With r2SCAN with HSE06 band edges, we obtain for a N atom occupying an O lattice site (N_O) in double perovskite Sr2YSbO6 (Wyck. 4e, frac. coords [0.27, 0.7, 0.04]) a ZPL energy for electron capture by the 0 charge state of 3.26 eV.
With r2SCAN with HSE06 band edges, we obtain for a Zr atom occupying a La lattice site (Zr_La) in double perovskite La2MgTiO6 (remark: further charges may be stable) a no-phonon line energy for hole trapping by the defect in charge state 0 of 3.96 eV, a lattice relaxation energy for hole capture by the 0 charge state of 0.88 eV, an average phonon energy for hole capture in charge state 0 of 69 meV, a lower bound to the Huang-Rhys S factor for hole capture at a centre in charge state 0 of 12.7, a crossing-point barrier for nonradiative multiphonon hole capture by the center in charge state 0 of 2.69 eV and a free-to-bound emission peak (radiative hole capture, initial q = 0) of 3.08 eV.
With r2SCAN with HSE06 band edges, we obtain for a Sn atom occupying a Bi lattice site (Sn_Bi) in monoclinic BaBi2B4O10 in P21/c, no. 14 (Wyck. 4e, frac. coords [0.27, 0.65, 0.63]) a no-phonon line energy for hole trapping by the defect in charge state -1 of 2.38 eV, a lattice relaxation energy for hole capture by the -1 charge state of 1.15 eV, an average phonon energy for hole capture in charge state -1 of 61 meV, a lower bound to the Huang-Rhys S factor for hole capture at a centre in charge state -1 of 18.9, a crossing-point barrier for nonradiative multiphonon hole capture by the center in charge state -1 of 0.33 eV and a free-to-bound emission peak (radiative hole capture, initial q = -1) of 1.23 eV.
Calculations on a Co atom occupying an In lattice site (Co_In) in monoclinic In2Ti2O7 in C2/m, no. 12 with r2SCAN with HSE06 band edges (remark: further charges may be stable) yield a no-phonon line energy for hole trapping by the defect in charge state -1 of 2.54 eV, a lattice relaxation energy for hole capture by the -1 charge state of 0.68 eV, an average phonon energy for hole capture in charge state -1 of 80 meV, a lower bound to the Huang-Rhys S factor for hole capture at a centre in charge state -1 of 8.5 and a free-to-bound emission peak (radiative hole capture, initial q = -1) of 1.86 eV.
With r2SCAN with HSE06 band edges, we obtain for an Al atom occupying a Zn lattice site (Al_Zn) in ilmenite-type ZnTiO3 (remark: further charges may be stable) a no-phonon line energy for hole trapping by the defect in charge state 0 of 4.06 eV, a lattice relaxation energy for hole capture by the 0 charge state of 0.78 eV, an average phonon energy for hole capture in charge state 0 of 68 meV, a lower bound to the Huang-Rhys S factor for hole capture at a centre in charge state 0 of 11.5, a crossing-point barrier for nonradiative multiphonon hole capture by the center in charge state 0 of 3.45 eV and a free-to-bound emission peak (radiative hole capture, initial q = 0) of 3.28 eV.
Calculations on a S interstitial (S_i) in cubic ZnIn2S4 in Fd-3m, no. 227 with r2SCAN with HSE06 band edges (remark: further charges may be stable) yield a ZPL energy for electron capture by the +2 charge state of 1.49 eV and a classical barrier height Eb for radiationless electron capture at defect charge +2 of 0.00 eV.
With r2SCAN with HSE06 band edges, we obtain for a Nb vacancy defect (Vac_Nb) in B-Nb2O5 (remark: further charges may be stable) a ZPL energy for electron capture by the 0 charge state of 2.43 eV and a reorganisation energy λ for electron capture by a centre of charge 0 of 2.32 eV.
Calculations on a Li atom occupying a Sr lattice site (Li_Sr) in orthorhombic SrAgAsO4 in Cmcm, no. 63 with r2SCAN with HSE06 band edges (remark: further charges may be stable) yield a ZPL energy for electron capture by the 0 charge state of 1.81 eV, an average phonon energy for electron capture in charge state 0 of 51 meV, a classical barrier height Eb for radiationless electron capture at defect charge 0 of 0.12 eV, an Eem (radiative e⁻ capture, initial charge 0) of 0.71 eV and a PL band width W(300 K) for electron capture by the 0 state of 0.64 eV.